{"formula": "AsSeBr", "sg": "P63mc", "xc": "HSE06+D3", "calculated direct band gap [eV]": 1.880, "VRH shear modulus G [GPa]": 13.15, "VRH Young's modulus [GPa]": 33.09, "elastic stiffness constant C11 [GPa]": 80.14, "elastic stiffness constant C12 [GPa]": 26.11, "elastic stiffness constant C13 [GPa]": 5.81}
{"formula": "thallous chloroplatinate (Tl₂PtCl₆)", "sg": "Fm3̄m, #225", "xc": "r2SCAN+rVV10", "bandgap pressure coefficient α_P [meV/GPa]": -121, "calculated ∂E_g/∂(ln V) [eV]": 3.00, "calculated dE_g^dir/d ln V [eV]": 2.89, "inverse volume compressibility [GPa]": 24.8}
{"formula": "AlFeMgO₄", "sg": "P4₁22, #91", "case": "T/K = 600", "xc": "r2SCAN+U", "median phonon mean free path for heat conduction [nm]": 62, "median group velocity of heat-carrying phonons [km s⁻¹]": 5.1, "κ-weighted median phonon relaxation time [ps]": 8.9}
{"formula": "CoIrSb2P2", "sg": "Pc", "xc": "HSE06 hybrid DFT", "calculated VBM–CBM gap [eV]": 1.00}
{"formula": "InK₄Br₄Cl", "sg": "I4/m, #87", "xc": "G0W0@r2SCAN, before the exciton", "calculated G0W0 band gap without excitonic effects [eV]": 5.35}
{"formula": "YLaAsSe", "sg": "R3m, #160", "xc": "r2SCAN+rVV10", "La 5d PDOS at E_F (states/eV/La atom)": 0.61, "La 4f PDOS at E_F (states/eV/La atom)": 0.12, "Y 4d PDOS at E_F (states/eV/Y atom)": 0.52, "As 4s PDOS at E_F (states/eV/As atom)": 0.002, "As 4p PDOS at E_F (states/eV/As atom)": 0.070, "Se 4p PDOS at E_F (states/eV/Se atom)": 0.066}
{"formula": "Pb6Sb6S17", "sg": "P21212", "xc": "r2SCAN meta-GGA", "calculated min. direct gap (incl. SOC) [eV]": 1.08}
{"formula": "Zn2TeSe", "sg": "I-42d", "xc": "r2SCAN+rVV10", "bulk modulus [GPa]": 59}
{"formula": "Al₃Pd₄MgLa₂", "sg": "P4̄m2, #115", "xc": "r2SCAN meta-GGA", "V/N [Å³/atom]": 20.2}
{"formula": "Sc₃Sb₂Se", "sg": "Immm, #71", "xc": "r2SCAN meta-GGA", "Debye temperature from elastic constants [K]": 338.5}
{"formula": "C15 Pt₂Pr", "xc": "r2SCAN meta-GGA", "bulk modulus [GPa]": 165}
{"formula": "PdAsS", "sg": "P2₁3, #198", "xc": "r2SCAN meta-GGA", "3p-projected electron count per S site in the occupied bands": 4.5, "normalized first moment of the occupied S 3p projected density of states about E_F [eV]": -4.26}